Calculated properties

compound	method	remark	result
ZnSb2O6(101) [P42/mnm] on top of TlI(010) [Cmcm]	r2SCAN+rVV10 with HSE06 band edges	-	valence band offset ΔEv (positive if lower in TlI) -2.89 eV
AlWO4(20-1) [C2/m] on top of CdSnP2(101) [I-42d]	r2SCAN+rVV10 with HSE06 band edges	-	valence band offset ΔEv (positive if lower in CdSnP2) -1.75 eV; conduction band offset ΔEc (positive if lower in CdSnP2) -0.62 eV
Cmcm InPO4(010) on Pnma Ca2SiO4(100)	r2SCAN+rVV10 with HSE06 band edges	-	valence band offset ΔEv (positive if lower in Ca2SiO4) -1.19 eV; conduction band offset ΔEc (positive if lower in Ca2SiO4) -2.59 eV
WO3(001) [P4/nmm] on top of NiSi3P4(100) [I-42m]	r2SCAN+rVV10 with HSE06 band edges	-	valence band offset ΔEv (positive if lower in NiSi3P4) -2.07 eV; conduction band offset ΔEc (positive if lower in NiSi3P4) -1.32 eV
R-3c LaAlO3(11-20) on F-43m InP(110)	r2SCAN+rVV10 with HSE06 band edges	-	valence band offset ΔEv (positive if lower in InP) -2.61 eV; conduction band offset ΔEc (positive if lower in InP) 1.25 eV
MgCl2(0001) [P-3m1] on top of AgInSe2(101) [I-42d]	r2SCAN+rVV10 with HSE06 band edges	-	valence band offset ΔEv (positive if lower in AgInSe2) -3.18 eV; conduction band offset ΔEc (positive if lower in AgInSe2) 2.94 eV
Sc2O3(110) [Ia-3] on top of C(110) [Fd-3m]	r2SCAN+rVV10 with HSE06 band edges	-	valence band offset ΔEv (positive if lower in C) -2.18 eV; conduction band offset ΔEc (positive if lower in C) -1.80 eV
Cs2ZrCl6(110) [Fm-3m] on top of CuGaS2(110) [I-42d]	r2SCAN+rVV10 with HSE06 band edges	-	valence band offset ΔEv (positive if lower in CuGaS2) -3.12 eV; conduction band offset ΔEc (positive if lower in CuGaS2) -0.382 eV
CeO2(110) [Fm-3m] on top of Zn2V2O7(021) [C2/m]	r2SCAN+rVV10 with HSE06 band edges	-	valence band offset ΔEv (positive if lower in Zn2V2O7) -0.08 eV; conduction band offset ΔEc (positive if lower in Zn2V2O7) -0.06 eV
LiBr(100) [Fm-3m] on top of CaTiO3(010) [Pnma]	r2SCAN+rVV10 with HSE06 band edges	-	valence band offset ΔEv (positive if lower in CaTiO3) 0.896 eV; conduction band offset ΔEc (positive if lower in CaTiO3) 3.10 eV
Ge(100) [Fd-3m] on top of AlSb(100) [F-43m]	r2SCAN+rVV10 with HSE06 band edges	-	valence band offset ΔEv (positive if lower in AlSb) 0.696 eV; conduction band offset ΔEc (positive if lower in AlSb) -0.187 eV
BaCl2(001) [Pnma] on top of Li2S(111) [Fm-3m]	r2SCAN+rVV10 with HSE06 band edges	-	valence band offset ΔEv (positive if lower in Li2S) -1.47 eV; conduction band offset ΔEc (positive if lower in Li2S) 0.458 eV
Pa-3 RuS2(100) on P-4m2 Si3Ge(110) [diamond structure (100)]	r2SCAN+rVV10 with HSE06 band edges	-	valence band offset ΔEv (positive if lower in Si3Ge) -0.89 eV; conduction band offset ΔEc (positive if lower in Si3Ge) 0.03 eV
Imma Zn2SnO4(010) [spinel (110)] on Pn-3m Cu2O(110)	r2SCAN+rVV10 with HSE06 band edges	-	valence band offset ΔEv (positive if lower in Cu2O) -1.55 eV; conduction band offset ΔEc (positive if lower in Cu2O) -0.68 eV
CaSnF6(01-12) [R-3] on top of 6H SiC(0001)A, fit 2	r2SCAN+rVV10 with HSE06 band edges	-	valence band offset ΔEv (positive if lower in SiC) -5.33 eV; conduction band offset ΔEc (positive if lower in SiC) -0.275 eV
R-3m NaScO2(10-14) on I4/mmm SnF4(001)	r2SCAN+rVV10 with HSE06 band edges	-	valence band offset ΔEv (positive if lower in SnF4) 4.61 eV; conduction band offset ΔEc (positive if lower in SnF4) 4.86 eV
ZnSb(100) [Pbca] on top of Sr3Ti2O7(001) [I4/mmm]	r2SCAN+rVV10 with HSE06 band edges	-	valence band offset ΔEv (positive if lower in Sr3Ti2O7) 2.12 eV
ZnCN2(110) [I-42d] on top of CaZn2As2(10-11) [P-3m1]	r2SCAN+rVV10 with HSE06 band edges	-	valence band offset ΔEv (positive if lower in CaZn2As2) -2.96 eV; conduction band offset ΔEc (positive if lower in CaZn2As2) 0.743 eV
P4/nmm CaHCl(001) on F-43m ErNiSb(100)	r2SCAN+rVV10 with HSE06 band edges	4f levels left out	valence band offset ΔEv (positive if lower in ErNiSb) -3.90 eV; conduction band offset ΔEc (positive if lower in ErNiSb) 0.63 eV
CuRhO2(10-14) [R-3m] on top of Mg2Si(110) [Fm-3m]	r2SCAN+rVV10 with HSE06 band edges	-	valence band offset ΔEv (positive if lower in Mg2Si) -0.684 eV; conduction band offset ΔEc (positive if lower in Mg2Si) 1.07 eV
TiS2(0001) [P-3m1] on top of CaPdF6(01-12) [R-3]	r2SCAN+rVV10 with HSE06 band edges	-	valence band offset ΔEv (positive if lower in CaPdF6) 3.61 eV; conduction band offset ΔEc (positive if lower in CaPdF6) -0.21 eV
AlGa3N4(010) [Cm] [wurtzite (11-20)] on top of Ta2O5(110) [C2/c]	r2SCAN+rVV10 with HSE06 band edges	-	valence band offset ΔEv (positive if lower in Ta2O5) 1.54 eV; conduction band offset ΔEc (positive if lower in Ta2O5) 0.586 eV
CdCN2(01-12) [R-3m] on top of Ag2ZnSiO4(010) [Pc]	r2SCAN+rVV10 with HSE06 band edges	-	valence band offset ΔEv (positive if lower in Ag2ZnSiO4) 0.66 eV; conduction band offset ΔEc (positive if lower in Ag2ZnSiO4) 2.08 eV
F-43m AlSb(110) on Cc Ga2Se3(010)	r2SCAN+rVV10 with HSE06 band edges	-	valence band offset ΔEv (positive if lower in Ga2Se3) 0.631 eV; conduction band offset ΔEc (positive if lower in Ga2Se3) 0.129 eV
PbS(100) [Fm-3m] on top of NiO(100) [Fm-3m]	r2SCAN+rVV10 with HSE06 band edges	-	valence band offset ΔEv (positive if lower in NiO) 0.958 eV; conduction band offset ΔEc (positive if lower in NiO) -3.23 eV
Na2O(110) [Fm-3m] on top of ZnSe(110) [F-43m]	r2SCAN+rVV10 with HSE06 band edges	-	valence band offset ΔEv (positive if lower in ZnSe) -2.09 eV; conduction band offset ΔEc (positive if lower in ZnSe) -0.839 eV
Ar(111) [Fm-3m] on top of Zr3GeO8(101) [I-42m], fit 3	r2SCAN+rVV10 with HSE06 band edges	-	valence band offset ΔEv (positive if lower in Zr3GeO8) -4.06 eV; conduction band offset ΔEc (positive if lower in Zr3GeO8) 0.631 eV
Cmce BaB2Se6(001) on Fm-3m Na2Se(110)	r2SCAN+rVV10 with HSE06 band edges	-	valence band offset ΔEv (positive if lower in Na2Se) 0.0230 eV; conduction band offset ΔEc (positive if lower in Na2Se) -0.334 eV
P41212 SiO2(100) on R-3m RbSmO2(10-14)	r2SCAN+rVV10 with HSE06 band edges	4f levels left out	valence band offset ΔEv (positive if lower in RbSmO2) -1.91 eV; conduction band offset ΔEc (positive if lower in RbSmO2) 0.760 eV
CaF2(110) [Fm-3m] on top of BaMoO4(001) [I41/a]	r2SCAN+rVV10 with HSE06 band edges	-	valence band offset ΔEv (positive if lower in BaMoO4) -1.74 eV; conduction band offset ΔEc (positive if lower in BaMoO4) 2.22 eV
SrZrN2(10-14) [R-3m] on top of SrF2(110) [Fm-3m]	r2SCAN+rVV10 with HSE06 band edges	-	valence band offset ΔEv (positive if lower in SrF2) 5.65 eV; conduction band offset ΔEc (positive if lower in SrF2) -2.27 eV
Sr2PdO3(001) [Immm] on top of YSF(0001) [P63/mmc]	r2SCAN+rVV10 with HSE06 band edges	-	valence band offset ΔEv (positive if lower in YSF) 0.24 eV; conduction band offset ΔEc (positive if lower in YSF) -1.26 eV